Compound	Symmetry	Theory	Formation energy from the elements [eV atom⁻¹]
Zr₆AgAs₂	No. 189	r2SCAN meta-GGA	-0.64